Computed values

Q: What does r²SCAN give for the Cu-In compound Cu2In in Cmcm, #63 (at 4 gigapascals)?
A: The longest distance from In to its first shell of neighbours is 3.402 Å and the change in volume is -3.855 %.